Calculated properties

DFT (r2SCAN) predicts that the 193Ir Mössbauer effect in tetragonal MgIr4Zn8 intermetallic (I4/mmm) has an isomer shift against Ir metal (Ir) of -0.38 mm/s.

DFT (r2SCAN) predicts that monoclinic FeSbAs (P21/c) has a volume of 18 Å³/atom.

DFT-PBEsol predicts that cubic cesium silver rhodium fluoride Cs2AgRhF6 (Fm-3m) has a shear modulus (Hill average) of 16.35 GPa, a Young's modulus (Hill average) of 44.41 GPa, an elastic constant C11 of 74.12 GPa, an elastic constant C12 of 41.06 GPa and an elastic constant C44 of 16.23 GPa.

r²SCAN+rVV10 predicts that monoclinic potassium calcium thorium selenide K2CaThSe4 (P2/m) has an electron mass (along b) of 0.54 m_e, an electron mass (along [101]) of 0.66 m_e and an electron mass (at 4° from [10−1]) of 3.9 m_e.

DFT (r2SCAN) predicts that monoclinic Cd2Se3S(001) (P21) has a surface energy of 0.3 J/m2.

DFT (r2SCAN) predicts that rhombohedral rubidium ruthenium tantalum oxide Rb2RuTa3O12 (R-3m) has a site moments (Ru) of 0.51 μB.

DFT (r2SCAN) gives orthorhombic CaEuRh2Sn4 intermetallic (Amm2) a plasma frequency of 3.20 eV, a rms Fermi velocity of 4.39 ×10⁵ m/s, a resistivity times mean free path of 22.6 ×10⁻¹⁶ Ω m², a lowest plasma frequency of 2.84 eV, a highest plasma frequency of 3.52 eV and a resistivity times mean free path along best axis of 19.5 ×10⁻¹⁶ Ω m².

WC gives trigonal SrB2O3F2 (P31m) a mean electron effective mass of 0.51 m_e.

DFT (r2SCAN) gives Mg3RhIn3 (P63/mmc) a shear modulus of 24.7 GPa, a Young's modulus of 64.1 GPa, a Poisson ratio of 0.30, a density of 5.95 g/cm³, a hydrostatic bulk modulus of 51.4 GPa and a universal anisotropy index of 0.21.

DFT (r2SCAN) gives orthorhombic bismuth uranium oxide Bi2UO6 (Pca21) a bulk modulus of 41 GPa.

r²SCAN with HSE06 band edges predicts that interstitial S in Ta2Ni3S8 (Pbam) (in the growth that favours it most) has a formation energy with Fermi level at valence band top (charge +2) of 0.08 eV, a formation energy with Fermi level at valence band top (charge +1) of 0.65 eV and a formation energy with Fermi level at valence band top (charge 0) of 0.99 eV.

DFT (LDA) gives tetragonal MgGeO3 (P4mm) (remark: doubtful: it includes the strain energy of another functional's geometry) a formation energy of -2.1 eV/atom. When MgGeO3 (phase not stated) is measured, the formation enthalpy is -1208.3 kJ/mol, or -2.5046 eV/atom (298 K).

DFT (r2SCAN) predicts that tetragonal ZrTiRu intermetallic (P4/nmm) has an electrons per atom (filled shells, Zr 4d) of 3.1, a band centre from the Fermi level (filled shells, Zr 4d) of -1.78 eV, an electrons per atom (filled shells, Ti 3d) of 2.8, a band centre from the Fermi level (filled shells, Ti 3d) of -1.62 eV, an electrons per atom (filled shells, Ru 4d) of 7.4 and a band centre from the Fermi level (filled shells, Ru 4d) of -2.65 eV.

r²SCAN+U+rVV10 predicts that monoclinic VCs2I5Cl (Cm) has a states at the Fermi level of 0.31 per eV per atom.

DFT (r2SCAN) gives orthorhombic potassium copper niobium sulfide KCu2NbS4 (Ama2) (remark: signs depend on the cell's orientation) an ions' part of the Pockels coefficient (r51) of -1.11 pm/V, an ions' part of the Pockels coefficient (r42) of 0.16 pm/V, an ions' part of the Pockels coefficient (r13) of 0.31 pm/V, an ions' part of the Pockels coefficient (r23) of -0.27 pm/V and an ions' part of the Pockels coefficient (r33) of 0.74 pm/V.

DFT (r2SCAN) gives orthorhombic Ba2CuAg intermetallic (Amm2) a permittivity at 633 nm (ε1) of -6.1 and a permittivity at 633 nm (ε2) of 8.5.